- Co4Zn3Ga7 (P63/mmc, hexagonal): r2SCAN+rVV10 density 8.15 g/cm³, energy above competing phases 74 meV/atom, cohesive energy 3.41 eV/atom, states at Fermi level 0.52 per eV per atom
- Sr2GaSbO6 (P21/c, monoclinic): r²SCAN mean Bader charge (Sr) 1.63 e, mean Bader charge (Ga) 2.06 e, mean Bader charge (Sb) 3.08 e, mean Bader charge (O) -1.40 e
- Fm-3m Ca(111) on I-42d CdSiAs2(110): r2SCAN+rVV10 (remark: this method failed a lab check: work of separation) work of separation 1.78 J/m²
- C12H15NO4S (P-1, triclinic): r2SCAN+rVV10 shifted to the HSE06 gap refractive index at long wavelengths 1.68, electronic permittivity 2.81, refractive index at 589 nm 1.71, birefringence at long wavelengths 0.205, birefringence at 589 nm 0.235, Abbe number 26
- BaRh4Sn6 (I-42m, tetragonal): r²SCAN nearest neighbours (Rh–Sn) 2.60 Å, nearest neighbours (Ba–Rh) 3.38 Å
- Tl2Au2P2Se6 (C2/m), holes: HSE06 + SOC highest power factor over relaxation time (300 K) 12 ×10¹⁰ W/(m K² s), highest power factor over relaxation time (600 K) 23 ×10¹⁰ W/(m K² s), highest power factor over relaxation time (900 K) 29 ×10¹⁰ W/(m K² s)
- InSbS3 (Pnma, orthorhombic), In_i center: HSE06 transition level above valence band (+3/+1) 1.45 eV, transition level below conduction band (+3/+1) 0.69 eV
- ScZrMn3Co (Amm2, orthorhombic): PBEsol+DMFT at 600 K with a fixed double counting magnetic ions' share of the states at the poorer edge of the gap by DMFT, taken as 0 if there is no gap or a wide band sets it 0.00 %